At the B1WC level, HNZr [F-43m] shows a volume of the unit cell of 122.5 Å³, a number of atoms in the cell of 12 and a volume per atom of 10.20 Å³.
According to DFT (r2SCAN), NaNCO [R3m] has a volume of the unit cell (hexagonal axes, 12 atoms) of 165.5 Å³ and a volume per atom of 13.79 Å³.
At the DFT (r2SCAN) level, Ge2LaNiZn [I-4m2] shows a volume of the unit cell (10 atoms) of 181.8 Å³ and a volume per atom of 18.18 Å³.
At the r2SCAN+U level, NbO4Sc [Pnc2] shows a volume of the unit cell (12 atoms) of 140.2 Å³ and a volume per atom of 11.68 Å³.